Formula  Space group  Method  Result
NbWMo6  P4/mmm, #123  r2SCAN meta-GGA  shear modulus 123 GPa; Young's modulus 320 GPa; Poisson ratio 0.30; density 11.1 g/cm³; hydrostatic bulk modulus 265 GPa; universal anisotropy index 0.26
MgSiAsP  I212121, #24  r2SCAN meta-GGA  shear modulus 35 GPa; Young's modulus 90 GPa